Calculated properties

According to r²SCAN, InGa2N3 (space group Cc) (at 300 K) has a phonon frequency below which 50% of the heat is carried for a grain size of 100 nm of 121 cm⁻¹ and a phonon frequency below which 90% of the heat is carried for a grain size of 100 nm of 226 cm⁻¹. At the r2SCAN+rVV10 level, orthorhombic SiS$_{2}$ (space group Ibam) (at T = 600 K) shows a phonon frequency below which 50% of the heat is carried for a grain size of 100 nm of 162 cm⁻¹ and a phonon frequency below which 90% of the heat is carried for a grain size of 100 nm of 340 cm⁻¹. According to r2SCAN+rVV10, α-Hg3S2Cl2 (space group I213) (at 300 K) has a phonon frequency below which 50% of the heat is carried for a grain size of 100 nm of 17 cm⁻¹ and a phonon frequency below which 90% of the heat is carried for a grain size of 100 nm of 51 cm⁻¹. According to r²SCAN, ZrPN3 (space group C2/c, No. 15) (for T = 300 K) has a phonon frequency below which 50% of the heat is carried for a grain size of 100 nm of 122 cm⁻¹ and a phonon frequency below which 90% of the heat is carried for a grain size of 100 nm of 414 cm⁻¹. According to r²SCAN, AgAl5S8 (space group F-43m) (at 300 K) has a phonon frequency below which 50% of the heat is carried for a grain size of 100 nm of 105 cm⁻¹ and a phonon frequency below which 90% of the heat is carried for a grain size of 100 nm of 243 cm⁻¹. According to r²SCAN, α-PrB$_{3}$O$_{6}$ (at T = 300 K) has a phonon frequency below which 50% of the heat is carried for a grain size of 100 nm of 104 cm⁻¹ and a phonon frequency below which 90% of the heat is carried for a grain size of 100 nm of 631 cm⁻¹. According to r2SCAN+rVV10, strontium zinc chloride (SrZnCl$_{4}$) (space group I4$_{1}$/a) (at T = 300 K) has a phonon frequency below which 50% of the heat is carried for a grain size of 100 nm of 46 cm⁻¹ and a phonon frequency below which 90% of the heat is carried for a grain size of 100 nm of 132 cm⁻¹. At the r²SCAN level, cesium gallium fluoride (Cs$_{3}$Ga$_{2}$F$_{9}$) (space group P6$_{3}$/mmc) (at T = 300 K) shows a phonon frequency below which 50% of the heat is carried for a grain size of 100 nm of 39 cm⁻¹ and a phonon frequency below which 90% of the heat is carried for a grain size of 100 nm of 257 cm⁻¹. According to r²SCAN, RuGa$_{2}$ intermetallic (space group Fddd) (at T = 600 K) has a phonon frequency below which 50% of the heat is carried for a grain size of 100 nm of 105 cm⁻¹ and a phonon frequency below which 90% of the heat is carried for a grain size of 100 nm of 204 cm⁻¹. At the r²SCAN level, lanthanum zirconium oxide (La$_{4}$Zr$_{3}$O$_{12}$) (space group P-1) (at T = 300 K) shows a phonon frequency below which 50% of the heat is carried for a grain size of 100 nm of 69 cm⁻¹ and a phonon frequency below which 90% of the heat is carried for a grain size of 100 nm of 194 cm⁻¹. According to r²SCAN, Ba$_{3}$Sc$_{2}$O$_{5}$Se (space group P4/mmm) (at T = 300 K) has a phonon frequency below which 50% of the heat is carried for a grain size of 100 nm of 101 cm⁻¹ and a phonon frequency below which 90% of the heat is carried for a grain size of 100 nm of 344 cm⁻¹. According to r2SCAN+U, LaMoO4 (space group Cmcm) (at 300 K) has a phonon frequency below which 50% of the heat is carried for a grain size of 100 nm of 77 cm⁻¹ and a phonon frequency below which 90% of the heat is carried for a grain size of 100 nm of 437 cm⁻¹.